BaCaHfZrO6 (Pmmm) by DFT (PBEsol) -> volume of the conventional unit cell 140.6 Å³, number of atoms in the cell 10
VO (Immm) by PBE+U -> volume of the conventional unit cell 41.60 Å³, number of formula units Z 2
Cu2GeS3 (Cmc21) by r2SCAN+rVV10 -> volume of the conventional unit cell (24 atoms) 433.5 Å³
Sr2NiSi (R3m) by DFT (r2SCAN) -> volume of the conventional unit cell (hexagonal axes, 12 atoms) 366.0 Å³
Li2MgPt2Si2 (R-3m) by DFT (r2SCAN) -> volume of the conventional unit cell (hexagonal axes, Z = 3) 317.1 Å³
rock-salt VC by DFT (r2SCAN) -> volume of the conventional unit cell (Z = 4) 71.20 Å³
Cu2InCoSe4 (I-42m) by HSE12 -> volume of the conventional unit cell (Z = 2) 370.3 Å³
NaNi3TlS2 (R-3m) by r2SCAN+rVV10 -> volume of the conventional unit cell (hexagonal axes, Z = 3) 368.1 Å³, volume per atom 17.53 Å³
Ni2PdO3 (P-3m1) by r2SCAN+U -> volume of the conventional unit cell (6 atoms) 59.46 Å³
wurtzite InAs (P63mc) by DFT (PBEsol) -> volume of the conventional unit cell 112.8 Å³, number of formula units Z 2
Nb2CuZn3 (P63/mmc) by DFT (PBEsol) -> volume of the conventional unit cell 169.9 Å³, number of formula units Z 2
Y4SnSbS2 (P2/m) by vdW-DF2 -> volume of the conventional unit cell 219.7 Å³, number of formula units Z 1
Sn3Ag4In5 (Cm) by DFT (PBEsol) -> volume of the conventional unit cell (Z = 2) 530.7 Å³, volume per atom 22.11 Å³
InGaNSb (Pmm2) by DFT (PBE) -> volume of the conventional unit cell (Z = 1) 87.16 Å³
La2YBiO4Te2 (Amm2) by DFT (PBEsol) -> volume of the conventional unit cell (Z = 2) 407.8 Å³
Sn3Ge5 (Cm) by GFN1-xTB (tight binding) -> volume of the conventional unit cell (16 atoms) 436.0 Å³